DFT results

When orthorhombic Cu2Au3Zn4 (Immm, no. 71) is calculated with r2SCAN meta-GGA, the resistivity times mean free path along worst axis is 9.80 ×10⁻¹⁶ Ω m².
When monoclinic BaAl2SnS6 (C2/c, no. 15) (600 K) is calculated with r2SCAN+rVV10, the lattice thermal conductivity within one 100 nm grain (a) is 0.79 W/(m K), the lattice thermal conductivity within one 100 nm grain (b) is 0.77 W/(m K) and the lattice thermal conductivity within one 100 nm grain (c) is 1.1 W/(m K).
We ran r2SCAN meta-GGA on trigonal Sc3TiC2Se2 (P3m1, no. 156) and found that its width of hyperbolic range is 0.17 eV and its mean interband ε2 from 800 to 2500 nm is 5.7.
We ran r2SCAN meta-GGA on tetragonal HfTaSi (I4/mmm, no. 139) and found that its electrons per atom (filled shells, Hf 5d) is 3.1, its band centre from the Fermi level (filled shells, Hf 5d) is -2.11 eV, its electrons per atom (filled shells, Ta 5d) is 4.1, its band centre from the Fermi level (filled shells, Ta 5d) is -2.34 eV, its electrons per atom (filled shells, Si 3p) is 3.0 and its band centre from the Fermi level (filled shells, Si 3p) is -3.24 eV.
We ran r2SCAN+D3(BJ) on TiSi4C5 (P3m1) and found that its static dielectric constant is 13.1.
When LaPd9In2 (P4/mmm) is calculated with r2SCAN meta-GGA, the mean Bader basin volume (La) is 17.8 Å³, the mean Bader basin volume (Pd) is 17.2 Å³ and the mean Bader basin volume (In) is 14.8 Å³.
We ran r2SCAN+rVV10 with HSE06 band edges on Cd(0001) on CaWO4(001) (scheelite structure) and found that its electron barrier is 0.87 eV.
When tetragonal Pt4Zn (I4/m, no. 87) is calculated with r2SCAN meta-GGA, the absorption of a small sphere in water (400 to 700 nm) is 11 μm²/μm³ and the absorption of a small sphere in water (700 to 1350 nm) is 3.0 μm²/μm³.
When wurtzite MgTe (P63mc, no. 186) (shear strain of +1.5% between the [11-20] and [1-100] directions) is calculated with DFT (PBEsol), the energy relative to the unstrained cell is 0.254 meV/atom and the shear stress is 0.163 GPa.
We ran HSE06 hybrid DFT on monoclinic C2H7N7O (P21/c, no. 14) and found that its calculated least direct gap is 5.59 eV and its calculated band gap with spin-orbit coupling is 5.45 eV.
We ran r2SCAN meta-GGA on orthorhombic MoNi2Si3 (Pmc21, no. 26) and found that its unscreened plasma energy of free electrons is 3.47 eV, its least unscreened plasma energy over polarisations is 1.65 eV, its lowest plasmon is 20.91 eV, its sunlight absorbed by an opaque piece is 52 %, its daylight through a 10 nm film is 26 % and its width of hyperbolic range is 0.33 eV.
We ran r2SCAN+U on SrCoO3 (P63/mmc) (remark: elastically unstable) and found that its elastic constant (C11) is 182 GPa, its elastic constant (C12) is 70.8 GPa, its elastic constant (C13) is 38.8 GPa, its elastic constant (C33) is 286 GPa and its elastic constant (C44) is -29.6 GPa.
We ran r2SCAN meta-GGA on Pd5GaAs (P4/mmm) and found that its unscreened plasma energy of free electrons is 3.09 eV, its least unscreened plasma energy over polarisations is 2.97 eV, its plasmonic quality −ε1/ε2 at 633 nm is 0.30, its sunlight absorbed by an opaque piece is 36 %, its daylight through a 10 nm film is 18 % and its width of hyperbolic range is 0.00 eV.
We ran r2SCAN meta-GGA on tetragonal TiV (P4/nmm, no. 129) and found that its quadrupole coupling size (V) is 0.883 MHz and its highest NQR line (V) is 0.179 MHz.
When Cr2Pt8P (P4/mmm) is calculated with r2SCAN meta-GGA, the mean Bader basin volume (Cr) is 9.6 Å³, the mean Bader basin volume (Pt) is 16.8 Å³ and the mean Bader basin volume (P) is 10.8 Å³.
When Li2MgNpS4 (P2/m) is calculated with r2SCAN meta-GGA, the formation energy is -1.70 eV per atom.
We ran r2SCAN meta-GGA on tetragonal NiAu2 (I4/mmm, no. 139) and found that its volume is 15.3 Å³ per atom.
When n-type carriers in monoclinic CsLi2(OH)3 (P21/m, no. 11) is calculated with HSE06 with spin–orbit coupling, the Seebeck coefficient at 300 K (doping 1e+18 per cm³) is -405 μV/K, the Seebeck coefficient at 300 K (doping 1e+19 per cm³) is -214 μV/K and the Seebeck coefficient at 300 K (doping 1e+20 per cm³) is -69 μV/K.
When As_{i} migration in wurtzite GaN (triply positive) is calculated with r2SCAN meta-GGA (remark: this method missed its lab check), the migration barrier (within the (0 0 1) plane) is 0.97 eV.
We ran strained cells' levels (r2SCAN, without spin-orbit coupling) on nitratine (NaNO3) (R-3c, no. 167) and found that its electrons' deformation potential is 0.6 eV.
When NbNiGe (F-43m) (on the lattice of NbNiSn) is calculated with DFT (PBEsol), the magnetic moment is 0.00 μB per atom.
We ran r2SCAN with HSE06 band edges on a Rb interstitial in hexagonal Rb2ThF6 (P-62m, no. 189) (Δμ at the growth limit of lowest defect ΔHf) (remark: further charges may be stable) and found that its formation energy with Fermi level at valence band top (charge +1) is -5.02 eV.
When orthorhombic CaAgO2 (Cmce, no. 64) is calculated with r2SCAN meta-GGA, the volume is 13.4 Å³ per atom.
When a hexagonal AuSn (10-11)/cubic MnO (100) stack is calculated with r2SCAN+rVV10, the shortest distance across is 2.46 Å.